First-principles data

Pb2CdSnTe4 (space group R3m) by r²SCAN => min. optical phonon freq. at Γ (imag. as negative) 24.88 cm-1
AgScS2 (space group P-4m2) by HSE => electron band mass 1.14 m0
Ca2CdAs2 (space group Cmc21) by r2SCAN+rVV10 => stiffness matrix element C44 28.0 GPa, stiffness matrix element C55 38.4 GPa, stiffness matrix element C66 39.8 GPa
Co1 Cu3 La4 (space group P4/mmm, No. 123) by r2SCAN+SOC => orbital magnetic moment of cobalt with spins along c 0.062 μB, orbital moment of Co for a-axis magnetisation 0.062 μB
Al1 La1 (space group Pbcm, No. 57) by r²SCAN => ε_2^inter(0.5 eV) 66, ε_2^inter(0.75 eV) 64, ε_2^inter(1 eV) 54, ε_2^inter(1.25 eV) 41, ε_2^inter(1.5 eV) 33, ε_2^inter(2 eV) 27
Mo3 Se6 Te2 Zr1 (space group P3m1, No. 156) by HSE (remark: doubtful: it includes the strain energy of another functional's geometry) => formation energy -0.57 eV/atom
Al2 Mn2 V3 (space group R-3m, No. 166) by r2SCAN+SOC => magnetic anisotropy constant K -0.55 MJ/m³, magnetocrystalline anisotropy (MCA) -0.065 meV per magnetic atom
Ge2 Hf2 Pd1 Pt1 (space group Pmc2₁, No. 26) by r²SCAN (remark: doubtful: it includes the strain energy of another functional's geometry) => formation energy -0.93 eV/atom
Br5 C1 La3 (space group C2/c, No. 15) by HSE => calculated band gap 3.01 eV
As4 Ni4 Ti3 (space group I-42m, No. 121) by r²SCAN => rigidity modulus 74.1 GPa, elastic modulus 190 GPa, Poisson's ratio (μ) 0.28, calculated density 6.56 g/cm^3, modulus of hydrostatic compression 144 GPa, universal anisotropic index 0.12
Ca1 Cu6 Pd6 (space group Immm, No. 71) by r²SCAN => Ca 3d PDOS at E_F (states/eV/Ca atom) 0.17, Pd 4d PDOS at E_F (states/eV/Pd atom) 0.24, Cu 3d PDOS at E_F (states/eV/Cu atom) 0.085
Lu1 Mg1 O6 Sn1 Y1 (space group R3, No. 146) by an optimally tuned hybrid with spin-orbit coupling => calculated band gap 6.25 eV
tetragonal perovskite potassium chromium trifluoride by r2SCAN+U => magnetic moment per atom 0.00 μB per atom
Ag3 As1 S2 Te2 (space group C2, No. 5) by r2SCAN+rVV10 => magnetic moment per atom 0.00 μB per atom
Ag1 Y1 Zn3 (space group Cmcm, No. 63) by r²SCAN => stiffness matrix element C44 40.7 GPa, stiffness matrix element C55 3.9 GPa, stiffness matrix element C66 10.6 GPa
Sr3NiZn2Sb4 (space group P21/m) by r²SCAN => V/N 29.0 Å^3/atom
Pb2GeSn (space group P3m1), -0.8% biaxial strain in the (0001) plane by r²SCAN => density of states within about 0.2 eV of the Fermi energy 0.154 states/eV per atom, energy relative to the unstrained structure 0.986 meV/atom, half-trace of the in-plane stress tensor (compression negative) -0.633 GPa
Al1 Pt5 Zr1 (space group P4/mmm, No. 123) by r²SCAN => worst-axis resistivity scaling figure of merit ρ_0 × λ 41.0 ×10⁻¹⁶ Ω m²
Ag4 Cu2 La3 (space group C2/m, No. 12) by r²SCAN => formation energy -0.24 eV/atom
Cd3 K2 P4 Sn1 (space group P1, No. 1), neutral copper interstitial defect (Cuᵢ), 30-atom supercell, referenced to the pure elements by OFR2 (remark: doubtful: it includes the strain energy of another functional's geometry) => defect formation energy 0.94 eV
Ag1 Ni2 Zn9 (space group P4/mmm, No. 123) by r²SCAN => ε_2^inter(3 eV) 13, ε_2^inter(5 eV) 5.0
O5 Sn1 Sr2 Zn1 (space group Cmc2₁, No. 36) by r²SCAN (remark: signs depend on the cell's orientation) => piezoelectric polarisation per unit strain, e15 0.03 C/m2, piezoelectric polarisation per unit strain, e24 -0.08 C/m2, piezoelectric polarisation per unit strain, e31 0.60 C/m2, piezoelectric polarisation per unit strain, e32 0.86 C/m2, piezoelectric polarisation per unit strain, e33 1.68 C/m2
ordered Zr₀.₇₅Ti₀.₂₅Se₂ (space group R-3m, No. 166), under 1 GPa pressure by r2SCAN+D3(BJ) => calculated minimum direct band gap 0.145 eV
C4 Hf3 Nb1 (space group R-3m, No. 166) by r²SCAN => calculated density 11.56 g/cm^3, energy above the lowest-energy combination of other phases 5 meV/atom, cohesive energy (E_coh) 7.98 eV/atom, total DOS at the Fermi energy 0.23 per eV per atom
Hf2 O9 Pb3 Ta1 (space group P-3m1, No. 164) by HSE => calculated band gap 0.00 eV
Ni3 Si5 Y2 (space group Ibam, No. 72), (110) face, top layer a half layer of Y, then 2 Si by r²SCAN => work function φ 4.03 eV
cubic barium zirconate (space group Pm-3m, No. 221) by vdW-DF3-opt2 => bulk modulus B 160 GPa
La1 Ni9 Y2 (space group R-3m, No. 166) by r²SCAN => rigidity modulus 54.7 GPa, elastic modulus 145 GPa, Poisson's ratio (μ) 0.32, calculated density 8.09 g/cm^3, modulus of hydrostatic compression 137 GPa, universal anisotropic index 0.19
ordered Hg₀.₂₅Zn₀.₇₅Se (space group Pmn2₁, No. 31) by r2SCAN+rVV10 and r2SCAN (remark: signs depend on the cell's orientation) => piezoelectric polarisation per unit strain, e15 -0.12 C/m2, piezoelectric polarisation per unit strain, e24 -0.12 C/m2, piezoelectric polarisation per unit strain, e31 -0.16 C/m2, piezoelectric polarisation per unit strain, e32 -0.16 C/m2, piezoelectric polarisation per unit strain, e33 0.16 C/m2
C₆H₆N₁₀O₈ (space group P-1, No. 2) by r2SCAN+rVV10 => d_NN(H–N) 1.01 Å, d_NN(O–N) 1.23 Å, nearest-neighbour N–N distance 1.32 Å, d_NN(C–N) 1.33 Å
Ta3N5 (space group Cmcm) by r²SCAN => stiffness matrix element C11 420 GPa, stiffness matrix element C12 219 GPa, stiffness matrix element C13 178 GPa, stiffness matrix element C22 430 GPa, stiffness matrix element C23 137 GPa, stiffness matrix element C33 423 GPa
Fe7 P4 (space group P-6m2, No. 187) by r²SCAN => magnetic moment per atom 0.00 μB per atom